Within r2SCAN meta-GGA, Y5Si4 (yttrium silicide) (space group P2_1/c, monoclinic) is found to have an energy above hull of 11 meV/atom, a cohesive energy of 5.20 eV/atom, a states at Fermi level of 0.44 per eV per atom, an unenhanced Sommerfeld coefficient of 9.36 mJ/(mol K²) and a density of 4.37 g/cm³. In the lab, Y5Si4 (phase not stated) shows a density of 4.51 g/cm³ (X-ray).

Within r2SCAN meta-GGA, SrPb2PtO6 (strontium lead platinum oxide) (space group P2_1/c, monoclinic) is found to have an energy above hull of 72 meV/atom, a cohesive energy of 4.38 eV/atom, a states at Fermi level of 0.20 per eV per atom, an unenhanced Sommerfeld coefficient of 4.8 mJ/(mol K²), a density of 9.05 g/cm³ and a formation energy with spin-orbit coupling of -1.327 eV/atom.

Within r2SCAN meta-GGA, VZn6 (space group Fm-3m) is found to have an energy above hull of 44 meV/atom, a cohesive energy of 1.95 eV/atom, a states at Fermi level of 0.45 per eV per atom, an unenhanced Sommerfeld coefficient of 7.49 mJ/(mol K²) and a density of 6.76 g/cm³.

Fe2ZnAl (space group P4/mmm) was studied in r2SCAN meta-GGA, where its energy above hull equals 35 meV/atom, its cohesive energy equals 3.73 eV/atom, its states at Fermi level equals 0.47 per eV per atom, its unenhanced Sommerfeld coefficient equals 4.44 mJ/(mol K²) and its density equals 6.66 g/cm³.

the Hf-Ta-Mo compound HfTa2Mo3 (space group P4/mmm, tetragonal) was studied in r2SCAN meta-GGA, where its energy above hull equals 67 meV/atom, its cohesive energy equals 6.63 eV/atom, its states at Fermi level equals 1.06 per eV per atom, its unenhanced Sommerfeld coefficient equals 14.94 mJ/(mol K²), its density equals 13.38 g/cm³ and its formation energy with spin-orbit coupling equals -0.115 eV/atom.

NiAuSb (nickel gold antimonide) (space group F-43m, cubic) was studied in r2SCAN meta-GGA, where its energy above hull equals 100 meV/atom, its cohesive energy equals 3.61 eV/atom, its states at Fermi level equals 0.52 per eV per atom, its unenhanced Sommerfeld coefficient equals 3.66 mJ/(mol K²), its density equals 11.42 g/cm³ and its formation energy with spin-orbit coupling equals -0.068 eV/atom.

the Y-Ni-Cu compound Y2Ni3Cu4 (space group Fmmm, orthorhombic) was studied in r2SCAN meta-GGA, where its energy above hull equals 9 meV/atom, its cohesive energy equals 4.47 eV/atom, its states at Fermi level equals 0.62 per eV per atom, its unenhanced Sommerfeld coefficient equals 13.14 mJ/(mol K²) and its density equals 7.77 g/cm³.

Within r2SCAN meta-GGA, La2RhPt3As4 (lanthanum rhodium platinum arsenide) (space group P-4m2, tetragonal) is found to have an energy above hull of 79 meV/atom, a cohesive energy of 5.21 eV/atom, a states at Fermi level of 0.37 per eV per atom, an unenhanced Sommerfeld coefficient of 8.7 mJ/(mol K²), a density of 10.77 g/cm³ and a formation energy with spin-orbit coupling of -1.011 eV/atom.

Within r2SCAN meta-GGA, ordered NiSe0.5S0.5 (space group P3m1, trigonal) is found to have an energy above hull of 110 meV/atom, a cohesive energy of 4.00 eV/atom, a states at Fermi level of 0.84 per eV per atom, an unenhanced Sommerfeld coefficient of 3.94 mJ/(mol K²) and a density of 5.51 g/cm³.

Within r2SCAN meta-GGA, YPdPt2Si2 (yttrium palladium platinum silicide) (space group P-3m1, trigonal) is found to have an energy above hull of 40 meV/atom, a cohesive energy of 5.85 eV/atom, a states at Fermi level of 0.30 per eV per atom, an unenhanced Sommerfeld coefficient of 4.20 mJ/(mol K²), a density of 10.51 g/cm³ and a formation energy with spin-orbit coupling of -1.020 eV/atom.

NiPtSi2 (space group P21/m) was studied in r2SCAN meta-GGA, where its energy above hull equals 0.0 meV/atom, its cohesive energy equals 5.51 eV/atom, its states at Fermi level equals 0.34 per eV per atom, its unenhanced Sommerfeld coefficient equals 3.20 mJ/(mol K²), its density equals 9.51 g/cm³ and its formation energy with spin-orbit coupling equals -0.580 eV/atom.

Within r2SCAN meta-GGA, Eu2PtSi3 (europium platinum silicide) (space group P6/mmm, hexagonal) is found to have an energy above hull of 0.0 meV/atom, a cohesive energy of 4.93 eV/atom, a states at Fermi level of 0.81 per eV per atom, an unenhanced Sommerfeld coefficient of 11.40 mJ/(mol K²), a density of 7.57 g/cm³ and a formation energy with spin-orbit coupling of -0.927 eV/atom.

Within r2SCAN meta-GGA, SrMn5As3 (strontium manganese arsenide) (space group Cmcm, orthorhombic) is found to have an energy above hull of 97 meV/atom, a cohesive energy of 3.49 eV/atom, a states at Fermi level of 0.49 per eV per atom, an unenhanced Sommerfeld coefficient of 10.26 mJ/(mol K²) and a density of 5.97 g/cm³.

Within r2SCAN meta-GGA, HfTa3C2 (hafnium tantalum carbide) (space group P-3m1, trigonal) is found to have an energy above hull of 35 meV/atom, a cohesive energy of 8.27 eV/atom, a states at Fermi level of 0.38 per eV per atom, an unenhanced Sommerfeld coefficient of 5.34 mJ/(mol K²), a density of 14.36 g/cm³ and a formation energy with spin-orbit coupling of -0.701 eV/atom.

Within r2SCAN meta-GGA, Mg2Ti2Rh3 (space group R-3m) is found to have an energy above hull of 90 meV/atom, a cohesive energy of 4.80 eV/atom, a states at Fermi level of 0.59 per eV per atom, an unenhanced Sommerfeld coefficient of 9.80 mJ/(mol K²) and a density of 6.47 g/cm³.

ZrNb2C3 (zirconium niobium carbide) (space group Immm, orthorhombic) was studied in r2SCAN meta-GGA, where its energy above hull equals 16 meV/atom, its cohesive energy equals 7.67 eV/atom, its states at Fermi level equals 0.31 per eV per atom, its unenhanced Sommerfeld coefficient equals 4.32 mJ/(mol K²) and its density equals 7.35 g/cm³.

Within r2SCAN meta-GGA, the Yb-Pt-Ga compound YbPtGa (space group Pnma, orthorhombic) is found to have an energy above hull of 0.0 meV/atom, a cohesive energy of 4.62 eV/atom, a states at Fermi level of 0.95 per eV per atom, an unenhanced Sommerfeld coefficient of 6.72 mJ/(mol K²), a density of 12.61 g/cm³ and a formation energy with spin-orbit coupling of -1.119 eV/atom.

Within r2SCAN meta-GGA, the Pd-Ag-Ga compound PdAgGa3 (space group C2/m, monoclinic) is found to have an energy above hull of 97 meV/atom, a cohesive energy of 3.28 eV/atom, a states at Fermi level of 0.27 per eV per atom, an unenhanced Sommerfeld coefficient of 3.20 mJ/(mol K²) and a density of 8.24 g/cm³.

Within r²SCAN+rVV10, As3 La8 S4 Se1 (space group R-3m, rhombohedral) is found to have an energy above hull of 4 meV/atom, a cohesive energy of 5.86 eV/atom, a states at Fermi level of 0.34 per eV per atom, an unenhanced Sommerfeld coefficient of 13.0 mJ/(mol K²) and a density of 5.90 g/cm³.

Within r²SCAN+U, W3O7(PO4) (space group P212121) is found to have an energy above hull of 0.0 meV/atom, a states at Fermi level of 0.07 per eV per atom, an unenhanced Sommerfeld coefficient of 2.6 mJ/(mol K²), a density of 6.10 g/cm³ and a states at Fermi level with spin-orbit coupling of 0.09 per eV per atom.

As1 Pt2 Sb1 Sr1 (space group P4/nmm, tetragonal) was studied in r2SCAN meta-GGA, where its energy above hull equals 14 meV/atom, its cohesive energy equals 4.59 eV/atom, its states at Fermi level equals 0.53 per eV per atom, its unenhanced Sommerfeld coefficient equals 6.25 mJ/(mol K²), its density equals 10.32 g/cm³ and its formation energy with spin-orbit coupling equals -0.851 eV/atom.

the Ca-Pd-Sn compound Ca3Pd2Sn7 (space group Cmmm, orthorhombic) was studied in r2SCAN meta-GGA, where its energy above hull equals 54 meV/atom, its cohesive energy equals 3.65 eV/atom, its states at Fermi level equals 0.40 per eV per atom, its unenhanced Sommerfeld coefficient equals 11.4 mJ/(mol K²), its density equals 6.29 g/cm³ and its formation energy with spin-orbit coupling equals -0.539 eV/atom.

Within r2SCAN meta-GGA, the Nb-W-Mo compound NbWMo2 (space group P4/mmm, tetragonal) is found to have an energy above hull of 16 meV/atom, a cohesive energy of 6.51 eV/atom, a states at Fermi level of 0.46 per eV per atom, an unenhanced Sommerfeld coefficient of 4.32 mJ/(mol K²), a density of 12 g/cm³ and a formation energy with spin-orbit coupling of -0.085 eV/atom.

the Mn-Pd-Ga compound MnPd6Ga2 (space group C2/m, monoclinic) was studied in r2SCAN meta-GGA, where its energy above hull equals 71 meV/atom, its cohesive energy equals 4.24 eV/atom, its states at Fermi level equals 0.45 per eV per atom, its unenhanced Sommerfeld coefficient equals 9.54 mJ/(mol K²) and its density equals 10.47 g/cm³.